Y4Rh3Si (Pmm2) / DFT (r2SCAN) / shear modulus G: 23.7 GPa / Young's modulus: 65.6 GPa / Poisson's ratio (μ): 0.38 / D_calc: 6.67 g/cc / K: 94.9 GPa / elastic anisotropy (universal index): 4.7
K4VBr6 (R-3c) / r²SCAN+U+rVV10 / magnitude of CQ(Br): 85.0 MHz / max. NQR freq. (Br): 42.9 MHz